formula; space group; case; theory; remark; result
monoclinic HfO2; P21/c; Mg on Hf's site next to Si on Hf's site; r²SCAN; the host may rearrange around Mg_Hf–Si_Hf(0); metastable transition level above valence band (0/-1) 0.94 eV
alpha-GaN; -; Gaᵢ–B(Ga) complex; r²SCAN; B_Ga–Ga_i(+3) has rearranged away from the named sites; metastable transition level above valence band (+3/+2) 1.96 eV
anatase TiO₂; -; Mg(Ti)–Al(Ti) complex; HSE06; -; "metastable transition level above valence band (-1/-2) 1.71 eV; metastable transition level below conduction band (-1/-2) 1.94 eV; metastable transition level above valence band (-2/-3) 1.13 eV; metastable transition level below conduction band (-2/-3) 2.52 eV"
wurtzite AlN; -; V(N)–B(Al) complex; r²SCAN; B_Al–v_N can rearrange into a lower defect; metastable transition level above valence band (-1/-2) 4.95 eV